Computed values

According to r²SCAN+rVV10, Na2TlLaBr6 (R3, no. 146) has an E above hull of 65 meV/atom, an E_coh of 3.55 eV atom⁻¹, a calculated density of 4.30 g/cm³ and a ΔEf with SOC of -1.757 eV atom⁻¹.

At the r²SCAN level, BaSrHfZrO6 (P21, no. 4) shows an E above hull of 12 meV/atom, an E_coh of 6.90 eV atom⁻¹, a calculated density of 6.87 g/cm³ and a ΔEf with SOC of -3.611 eV atom⁻¹.

According to r²SCAN+rVV10, C14H12Cl2N2O (P-1) has an E above hull of 305 meV/atom, an E_coh of 4.96 eV atom⁻¹ and a calculated density of 1.52 g/cm³.

According to r²SCAN+rVV10, CsBaUSe4 (Cmcm, no. 63) has an E above hull of 40 meV/atom, an E_coh of 4.53 eV atom⁻¹, a calculated density of 5.52 g/cm³ and a ΔEf with SOC of -1.715 eV atom⁻¹.